First-principles data

Calculations on scandium titanium lead nitride (ScTiPbN) (P-6m2) with DFT (PBEsol) yield a formation energy per atom of -1.17 eV/atom.

Calculations on ruthenium aluminum silicide (Ru$_3$Al$_2$Si$_3$) (P-4n2) with r2SCAN+rVV10 yield a formation energy per atom of -0.64 eV/atom.